First-principles data

| Compound | Theory | Mean Fermi speed [10⁵ m/s] | Drude ħω_p (rms average over x, y and z) [eV] | Product of resistivity and electron mean free path, averaged over directions [10⁻¹⁶ Ω m²] | measured |
|---|---|---|---|---|---|
| fcc elemental silver | DFT-PBEsol | 14.12 | 9.206 | 8.343 | plasma energy 8.88 eV (Drude fit to reflectance) |